{"formula": "LiTl₃Te₂Se₆", "sg": "C2/m", "xc": "r2SCAN+rVV10", "cell volume per atom [Å³/atom]": 27}
{"formula": "C₁₀H₁₀Cl₆OZr", "sg": "P-1", "xc": "r2SCAN+rVV10", "computed smallest direct gap [eV]": 3.00}
{"formula": "Ti7Sn3O20", "sg": "Cmmm", "xc": "r2SCAN shifted to the HSE06 gap", "lowest photon energy with direct absorption coefficient α_dir ≥ 1 μm⁻¹ [eV]": 4.02, "computed absorption threshold measured from the band-gap energy [eV]": 0.72, "lowest photon energy with direct absorption coefficient α_dir ≥ 10 μm⁻¹ [eV]": 4.44, "direct-transition absorption coefficient α(589 nm) [per μm]": 0.00, "ideal solar conversion efficiency of a 0.5 micron thick PV cell without phonon-assisted absorption [%]": 0.2}
{"formula": "Fd-3m LuRh2(100) on Cmc21 Ca3Ti2O7(100)", "xc": "r2SCAN+rVV10", "shortest nearest-neighbour distance across the interface [angstrom]": 2.06, "interface dipole potential step ΔV [eV]": 1.62}
{"formula": "CdIn₄P₄Se", "sg": "R3m", "case": "Mg atom occupying an In lattice site (MgIn), 3a site, fractional coordinates 0, 0, 0.59, growth limit where the defect forms most readily", "xc": "r2SCAN+rVV10 with HSE06 band edges", "formation energy ΔE_f with the Fermi level at the center of the bandgap [eV]": 0.52}
{"formula": "PrV2O6(IO3)", "sg": "Pbcm", "xc": "r2SCAN shifted to the HSE06 gap", "n_a(589 nm)": 2.15, "refractive index along the b axis at 589 nm": 2.18, "refractive index n_c at 589 nm": 2.11}
{"formula": "MoSeTe", "sg": "Cm", "case": "(100) in-plane biaxial strain of -1%", "xc": "r2SCAN+rVV10", "cell volume per atom [Å³/atom]": 23}
{"formula": "L21 ErAu₂In", "xc": "r²SCAN", "mean Bader atomic volume of erbium [Å^3]": 14.8, "mean Bader atomic volume of gold [Å^3]": 24.2, "mean Bader atomic volume of indium [Å^3]": 18.7}